Simulation summary

At the r2SCAN level, tetragonal Al2S4Te (I4/m, no. 87) (at a temperature of 300 K) shows a cubic force at classical thermal amplitudes (% of harmonic) of 16, a percentage contribution of four-phonon processes to the scattering of heat-carrying phonons of 8 and a Wigner coherence term as a percentage of total κ_L of 2.
At the r2SCAN level, tetragonal O7RhSr3Ti (I4mm, no. 107) shows a modulus of rigidity (G) of 83.1 GPa, a modulus of elasticity of 211 GPa, a Poisson's coefficient ν of 0.27, a theoretical density of 5.61 g/cm^3, a bulk modulus of 153 GPa and a universal anisotropic index of 0.06.
At the r²SCAN+rVV10 level, orthorhombic AuLa4Te3 (Cmmm, no. 65) shows a modulus of rigidity (G) of 25.6 GPa, a modulus of elasticity of 67.0 GPa, a Poisson's coefficient ν of 0.31, a theoretical density of 7.15 g/cm^3, a bulk modulus of 58.9 GPa and a universal anisotropic index of 2.1.
At the HSE06 level, B incorporated on the Si sublattice paired with C incorporated on the Si sublattice (B(Si)–C(Si)) in β-N4Si3 (remark: some electrons of B_Si–C_Si(-4) may be the host's own; B_Si–C_Si(-4) may not be converged; shallow levels aren't counted) shows a most negative thermodynamically stable charge state of -4 e.
At the r2SCAN level, tetragonal FeNiPdPt (I-4m2, no. 119) shows a mean Bader effective charge Q_B of Fe of 0.84 e, a mean Bader effective charge Q_B of Ni of 0.23 e, a mean Bader effective charge Q_B of Pd of -0.31 e and a mean Bader effective charge Q_B of Pt of -0.76 e.
According to HSE06+SOC, RbSc5Te8 (C2/m) has a thermopower of the undoped material at 600 K assuming DOS-proportional scattering of 535 μV K⁻¹ and a thermopower of the undoped material at 900 K assuming DOS-proportional scattering of 358 μV K⁻¹.
At the r²SCAN+rVV10 level, orthorhombic C9H5ClCrO3 (P212121, no. 19) shows a mean atoms-in-molecules (AIM) basin volume for Cr of 8.9 Å^3, a mean atoms-in-molecules (AIM) basin volume for H of 5.9 Å^3, a mean atoms-in-molecules (AIM) basin volume for C of 10.2 Å^3, a mean atoms-in-molecules (AIM) basin volume for O of 19.4 Å^3 and a mean atoms-in-molecules (AIM) basin volume for Cl of 31.0 Å^3.
According to r²SCAN+rVV10, C12H10N4O2 (P21/c) has a m*_DOS (electrons) of 2.4 mₑ, an effective density of states in the conduction band at 300 K of 9.2e+19 cm^-3, a splitting between the lowest and second-lowest conduction bands of 0.00 eV, a hole mass of 8.9 mₑ, a density-of-states mass m_d* for holes of 10 mₑ and a N_V (300 K) of 8.1e+20 cm^-3.
According to HSE06, monoclinic C4Cl3N5S3 (P21/m, no. 11) has a calculated bandgap of 2.3 eV.
At the r²SCAN+U+rVV10 level, TlMnFeCl5 (P-1) shows a shortest Fe–Cl bond length of 2.30 Å, a shortest Mn–Cl bond length of 2.49 Å and a shortest Tl–Cl bond length of 3.19 Å.
At the r2SCAN level, Hf4MoIr3 (Im-3m) shows an atomic volume of 17 Å³ per atom.
According to r2SCAN, orthorhombic Cu3NiY (Cmcm, no. 63) has an atomic volume of 15 Å³ per atom.
According to HSE06, tetragonal CuLiTe (P4/nmm, no. 129) has a calculated bandgap of 2.0 eV.
At the r²SCAN+U level, KCr2ThO8 (C2) shows a formation enthalpy of -2.4 eV/atom.
At the r²SCAN+rVV10 level, monoclinic Cu2GeSTe3Zn (Cm, no. 8) (at a temperature of 300 K) shows an a-axis phonon thermal conductivity κ_ph of 7.4 W/(m·K), a κ_lat (b axis) of 7.4 W/(m·K) and a lattice thermal conductivity along [001] of 6.7 W/(m·K).
At the r2SCAN level, cubic Laves phase LaPt2 shows a superconducting Tc (mu* = 0.10) of 0.00 K and a superconducting Tc (mu* = 0.16) of 0.00 K.